Simulation summary

When K2LiMnP2 (Ibam) is calculated with DFT (r2SCAN), the E above hull is 24 meV atom⁻¹, the cohesive energy is 2.86 eV/atom, the density of states at the Fermi level is 0.25 per eV per atom, the unrenormalised electronic heat capacity coefficient is 3.48 mJ/(mol K²) and the mass density is 2.41 g/cc.